Calculated properties

rhombohedral BiSb3SeTe5 in R3m | MACE-MPA-0+D3(BJ) (machine-learned potential) | unit cell volume (hexagonal axes, Z = 3): 936.2 Å³
rhombohedral Ga2SeS2 in R3m | HSE06+D3 | unit cell volume (hexagonal axes): 307.3 Å³ | number of formula units Z: 3
AgAu2VSe4 in P-42m | rSCAN | unit cell volume: 225.0 Å³ | number of atoms in the cell: 8
triclinic RbKC2 in P-1 | GGA-PBEsol | unit cell volume: 422.9 Å³ | number of formula units Z: 4
trigonal TaNbW2C2 in P3m1 | MACE-MPA-0 (machine-learned potential) | unit cell volume: 78.61 Å³ | number of atoms in the cell: 6
tetragonal BeHgSn2As4 in I-4 | PET-OMat-S+D3(BJ) (machine-learned potential) | unit cell volume: 400.0 Å³ | number of atoms in the cell: 16
Bi2Ga2Cr2O9 in Pbam | r2SCAN+U | unit cell volume: 391.8 Å³ | number of atoms in the cell: 30
tetragonal Sr2HfZrO6 in I4/m | LDA | unit cell volume: 265.1 Å³ | number of formula units Z: 2
WMoSe2Te2 in C2/m | vdW-DF2 | unit cell volume: 635.8 Å³ | number of atoms in the cell: 24 | volume per atom: 26.49 Å³
trigonal PdPtSbAs in P3m1 | PET-MAD-S 1.6 (machine-learned potential) | unit cell volume (Z = 1): 77.23 Å³ | volume per atom: 19.31 Å³
FePd5Se in P4/mmm | r²SCAN | unit cell volume (7 atoms): 110.0 Å³ | volume per atom: 15.71 Å³
tetragonal Tl2ClBr in P4/mmm | PET-OMAD-S (machine-learned potential) | unit cell volume: 134.2 Å³ | number of atoms in the cell: 4
cubic LiCl in F-43m | GGA-PBEsol | unit cell volume (8 atoms): 161.1 Å³
orthorhombic HfGe4O10 in Pbcn | r²SCAN | unit cell volume: 615.0 Å³ | number of atoms in the cell: 60
γ′-TiNi3 | r²SCAN | unit cell volume: 45.73 Å³ | number of formula units Z: 1
cubic HfPo in F-43m | PBEsol+SOC | unit cell volume (8 atoms): 285.0 Å³
orthorhombic Ge2ScSb3Se8 in C222 | GGA-PBEsol | unit cell volume (28 atoms): 692.7 Å³
rhombohedral Au4SrP2 in R-3m | LDA | unit cell volume (hexagonal axes, Z = 3): 394.8 Å³
triclinic CsVSSe2 in P-1 | HSE | unit cell volume (Z = 2): 307.4 Å³
tetragonal Li2HgSiTe4 in I-42m | r2SCAN+rVV10 | unit cell volume (16 atoms): 479.0 Å³ | volume per atom: 29.94 Å³
tetragonal MnCu8 in I4/mmm | HSE (remark: not the ground state) | unit cell volume (18 atoms): 224.8 Å³ | volume per atom: 12.49 Å³
monoclinic Pb2Ta2O7 in C2/m | SG4 | unit cell volume (22 atoms): 398.0 Å³
monoclinic ZnSnSiO5 in P21/m | HSE | unit cell volume: 214.6 Å³ | number of formula units Z: 2
alpha-Sn | LDA | unit cell volume (8 atoms): 263.6 Å³